SrYAgTe3 [P2_1/m] was studied in r2SCAN+rVV10, where its energy spacing of the two uppermost valence bands equals 0.07 eV. Within HSE06 hybrid DFT, LiAgZnGeS4 [Pc] is found to have a V/N of 21 Å³/atom. The neutral B interstitial in Mg2NiIn8 [P4/mmm] (33-atom simulation cell) was studied in r2SCAN meta-GGA, where its near-Fermi-level density of states (DOS, window half-width ≈ 0.4 eV) equals 0.394 states/eV per atom. Within r2SCAN meta-GGA, Au3Ga2Bi [Pmmn] is found to have a V/N of 21 Å³/atom. ordered Ba0.5Sr0.5B6 [Fm-3m] was studied in r2SCAN meta-GGA, where its CIE 1976 lightness equals 63, its a* equals -1, its b* equals 1 and its chroma C* equals 1. AuTaWTe5 [P1] was studied in r2SCAN+rVV10, where its V/N equals 30 Å³/atom. Within HSE06 hybrid DFT, Sn2SiF8 [C2/m] is found to have a theoretical minimum direct band gap of 5.34 eV, a theoretical Eg (with SOC) of 5.31 eV and a theoretical minimum direct band gap with spin-orbit coupling of 5.31 eV. Mg2CoSe3 [Cmc2_1] was studied in r2SCAN+U, where its V/N equals 25 Å³/atom. Ag2GeTe3 [Cmc2_1] was studied in r2SCAN + SOC, where its bandgap (r2SCAN, SOC included) equals 0.12 eV. Measurements on Ag2GeTe3 (phase not stated) find a band gap of 0.25 eV (existence of the compound disputed). AlTeS2 [R-3m] was studied in r2SCAN meta-GGA, where its CIE 1976 lightness equals 74, its a* equals -1, its b* equals 28 and its chroma C* equals 28. MgZn3S2Se2 [R3m] (uniaxial [0001] strain of +1%) was studied in r2SCAN meta-GGA, where its frequency of the lowest Γ-point optical mode (negative values denote imaginary frequencies) equals 46.30 cm⁻¹, its average ε∞ equals 5.370, its mean long-wavelength refractive index equals 2.317 and its Δn (ne − no) equals -0.003. RbBiF4 [Pmmn] was studied in r2SCAN shifted to the HSE06 gap + SOC, where its long-wavelength refractive index equals 1.64, its optical permittivity ε_opt equals 2.68, its real refractive index (589 nm) equals 1.66, its optical birefringence (λ → ∞) equals 0.022, its birefringence Δn at 589 nm equals 0.027 and its Abbe's number equals 37. Ta2MoN [P4/nmm] was studied in r2SCAN meta-GGA, where its V/N equals 14 Å³/atom. Within r2SCAN+rVV10, C30H20Co2N6O8 [P-1] is found to have a conduction-band effective mass at 11° to the b direction of 11 m_0. Within r2SCAN with HSE06 band edges, Ta on Sc's site in ScTaO4 [Pnc2] (remark: further charges may be stable) is found to have a zero-phonon line (ZPL) for hole capture at q = +1 of 4.31 eV, a Franck–Condon relaxation energy on hole trapping by the +1 charge state of 0.82 eV, an average phonon energy ⟨ħω⟩ for hole trapping at a defect of charge +1 of 84 meV, a lower limit of the Huang-Rhys parameter for hole capture at q = +1 of 9.7, a classical barrier height Eb for nonradiative h⁺ capture at q = +1 of 3.75 eV and a photoluminescence peak energy for radiative recombination of a valence-band hole with the defect in charge state +1 of 3.50 eV. LaRhSn5 [P4/mmm] was studied in r2SCAN meta-GGA, where its Fermi-level density of states g(EF) in the presence of SOC equals 0.55 per eV per atom. MgZr2N [C2/m] was studied in r2SCAN meta-GGA (remark: doubtful), where its near-Fermi-level density of states (DOS, window half-width ≈ 0.4 eV) equals 0.555 states/eV per atom. Within r2SCAN meta-GGA, TiZrSn2As2 [P4mm] is found to have a V/N of 21 Å³/atom. A Mn atom occupying a Ti lattice site in TiPdSi [Pnma] (doped with 25% manganese) was studied in PBEsol+DMFT, where its largest persistent d-electron local moment in the paramagnet equals 3.353 Bohr magnetons and its instantaneous d-shell moment (maximum over sites) equals 3.547 Bohr magnetons. SiSe2 [P-3m1] was studied in HSE06+D3(BJ) (remark: doubtful: it includes the strain energy of another functional's geometry), where its ΔE (vs. P21/c phase) equals 56.32 meV atom⁻¹. TlPrP2S7 [P2_1/c] was studied in r2SCAN+rVV10, where its average net Bader charge per Tl atom equals 0.70 e, its average net Bader charge per Pr atom equals 1.99 e, its average net Bader charge per P atom equals 1.62 e and its average net Bader charge per S atom equals -0.85 e. Within PET-OMat-S (machine-learned potential), Ga7NAs6 [R3m] is found to have a frequency of the lowest Γ-point optical mode (negative values denote imaginary frequencies) of 31.59 cm⁻¹. Within r2SCAN meta-GGA, Ti4IrC2 [Cmcm] is found to have a (ρλ)_max (worst transport axis) of 39.0 ×10⁻¹⁶ Ω m². Ag5OF5 [C2/m] was studied in r2SCAN meta-GGA, where its 4d-projected electron count per Ag site in the occupied bands equals 9.7, its occupied Ag 4d band centre relative to EF equals -2.32 eV, its 2p-projected electron count per O site in the occupied bands equals 4.9, its occupied O 2p band centre relative to EF equals -3.93 eV, its 2p-projected electron count per F site in the occupied bands equals 5.7 and its occupied F 2p band centre relative to EF equals -4.22 eV.